First-principles data

According to r²SCAN, orthorhombic Pd₅MnSc₆ in Immm has a convex hull distance ΔE_hull of 31 meV per atom, a crystal binding energy relative to isolated atoms of 4.74 eV per atom, a total DOS at the Fermi energy of 0.60 per eV per atom, a γ_band of 17.0 mJ/(mol K²) and a mass per unit volume of 6.53 g/cm^3.
According to r²SCAN, orthorhombic Rh₄Sc₃Si₄ in Immm has a convex hull distance ΔE_hull of 49 meV per atom, a crystal binding energy relative to isolated atoms of 5.86 eV per atom, a total DOS at the Fermi energy of 0.44 per eV per atom, a γ_band of 11.3 mJ/(mol K²) and a mass per unit volume of 6.40 g/cm^3.
At the r²SCAN level, orthorhombic CuZr₃N in Cmcm shows a convex hull distance ΔE_hull of 0.0 meV per atom, a crystal binding energy relative to isolated atoms of 6.10 eV per atom, a total DOS at the Fermi energy of 0.66 per eV per atom, a γ_band of 7.80 mJ/(mol K²) and a mass per unit volume of 7.04 g/cm^3.
At the r2SCAN+rVV10 level, monoclinic PuPaCa₂As₄ in P2/m shows a convex hull distance ΔE_hull of 7 meV per atom, a crystal binding energy relative to isolated atoms of 4.81 eV per atom, a total DOS at the Fermi energy of 0.02 per eV per atom, a γ_band of 0.40 mJ/(mol K²), a mass per unit volume of 6.86 g/cm^3 and a ΔHf (incl. SOC) of -1.415 eV per atom.